formula & symmetry & functional & result \\
\hline
wurtzite AlSb & P6$_3$mc & PBE & volume of the unit cell 120.3 Å³; number of atoms in the cell 4; volume per atom 30.07 Å³ \\
monoclinic In$_5$P$_2$AsN$_2$ & Cm & PBEsol & volume of the unit cell (20 atoms) 426.5 Å³; volume per atom 21.33 Å³ \\
orthorhombic In$_3$GaAs$_4$ & Pmm2 & r2SCAN+SOC & volume of the unit cell 215.6 Å³; number of formula units Z 1; volume per atom 26.95 Å³ \\
hexagonal Sc$_2$BiTe & P6$_3$/mmc & r2SCAN & volume of the unit cell (8 atoms) 211.4 Å³ \\